[hybrid DFT (HSE06)] CeNiSi (I41md): theoretical band gap = 0.00 eV
[hybrid DFT (HSE06)] In3GaN3Sb (P3m1), +1.5% [0001] uniaxial strain: theoretical band gap = 0.00 eV
[DFT (r2SCAN)] bismuth magnesium titanate (Bi2MgTiO6) (R3): theoretical band gap = 3.13 eV
[DFT (r2SCAN)] Ag2CrTi2S6 (C2/m): theoretical band gap = 0.26 eV
[DFT (r2SCAN)] CaFeO3 (Pnma): theoretical band gap = 0.00 eV
[r2SCAN+SOC] Au2SnInSb (P3m1): theoretical band gap = 0.00 eV
[hybrid DFT (HSE06)] Bi2CuZrS5 (Cmc21): theoretical band gap = 0.00 eV
[hybrid DFT (HSE06)] MgSb2Te4 (R-3m): theoretical band gap = 0.77 eV
[DD-r2SCANH] thiourea phase V (thiocarbamide), 4 GPa: theoretical band gap = 5.38 eV
[mBEEF] CuPdP (P4/nmm): theoretical band gap = 0.00 eV
[hybrid DFT (HSE06)] MnPa2SeS4 (C2/m): theoretical band gap = 0.42 eV
[DFT (r2SCAN)] MgNb3O8 (P1): theoretical band gap = 0.00 eV
[hybrid DFT (HSE06)] LiNi6O6F (I4/mmm): theoretical band gap = 4.48 eV
[hybrid DFT (HSE06)] K2AgP (Cmcm): theoretical band gap = 1.83 eV
[hybrid DFT (HSE06)] cadmium(II) iodate (Cd(IO3)2) (P212121): theoretical band gap = 4.67 eV
[HSEsol] KLi2BN2 (I4/mmm): theoretical band gap = 4.34 eV